With r2SCAN+U, we obtain for Fe-langasite Sr3Fe3NbSi2O14 a volume of the unit cell (23 atoms) of 308.2 Å³.

Calculations on orthorhombic AgTaNbMo3 (Cmm2, orthorhombic) with DFT (LDA) yield a unit cell volume (12 atoms) of 191.0 Å³.

Calculations on tetragonal NaHgPS4 (I-4, tetragonal) with AM05 yield a conventional cell volume (14 atoms) of 379.0 Å³ and a volume per atom of 27.07 Å³.

Calculations on orthorhombic SrCo4InO7 (Cmc2_1, orthorhombic) with PBE+U yield a conventional cell volume (Z = 4) of 690.6 Å³ and a volume per atom of 13.28 Å³.

With DFT-PBEsol, we obtain for AlBAs2 (Cm) a unit cell volume of 579.5 Å³ and a number of atoms in the cell of 32.

Calculations on Tl2LaTbSe4 (P2/m) with r2SCAN+rVV10 yield a unit cell volume of 241.4 Å³ and a number of formula units Z of 1.

With SevenNet-0 (machine-learned potential), we obtain for FeI3O9 (P63) (remark: not the ground state) a unit cell volume (Z = 2) of 408.4 Å³.

Calculations on PbCuAsO4 (P-1) with HSEsol yield a cell volume V (Z = 2) of 215.9 Å³.